At the r²SCAN+rVV10 level, K6MnTe4 [#186] shows a sizes of spin moments (with spin-orbit coupling, Mn) of 4.39 μB. According to r²SCAN, CaGaF5 [#19] has a volume of 12.7 Å³/atom. At the r²SCAN level, B27 HfB shows a permittivity at 633 nm (ε1) of 6.9 and a permittivity at 633 nm (ε2) of 15. At the r²SCAN shifted to the HSE06 gap level, HgAl2S4 [Fd-3m] shows a refractive index at long wavelengths of 2.53, an electronic permittivity of 6.41, a refractive index at 589 nm of 2.71, an onset of direct absorption at 1 per μm of 2.40 eV, a calculated onset above band gap of 0.03 eV and an onset of direct absorption at 10 per μm of 3.44 eV. According to evGW0@r²SCAN, C12H24N2S2 [P-1] has a calculated band gap of 4.92 eV. At the GW (G₀W₀@r²SCAN) level, Hg3ZnSTe3 [#160] shows a calculated smallest direct gap of 0.327 eV. According to WC, MoCuNi2 [I-4m2] has a density of states within about 0.2 eV of the Fermi level of 1.036 states/eV per atom and a mean Fermi velocity of 2.169 10⁵ m/s. At the r²SCAN level, RaTe3 [P-421m] shows an elastic constant C44 of 19.10 GPa, a Poisson's ratio (Hill average) of 0.230, a longitudinal speed of sound in a polycrystal of 2.641 km/s, a transverse speed of sound in a polycrystal of 1.564 km/s and an elastic Debye temperature of 153.2 K. According to r²SCAN, VWCrRh9 [#160] has a formation energy of -0.27 eV/atom. At the HSE06 level, a W substitutional on Ga (W_{Ga}) in a-InGaZnO4 (remark: this method failed its lab check; a learned potential made the glass) shows a standard deviation over sites of the transition level above valence band (+3/+2) of 0.24 eV and a standard deviation over sites of the transition level above valence band (+2/+1) of 0.71 eV. According to r²SCAN, Sr2Au6Ge3 [#189] has a field gradient Vzz (Sr) of 1.47 ×10²¹ V/m², a field gradient's asymmetry (Sr) of 0.00, a quadrupole coupling size (Sr) of 10.9 MHz, a highest NQR line (Sr) of 1.81 MHz and a field gradient Vzz (Ge) of 1.53 ×10²¹ V/m². At the GGA-PBEsol level, CaCu4In [F-43m] shows an electron-phonon coupling constant λ of 0.313 and an electrons' mean free path at 300 K of 9.518 nm.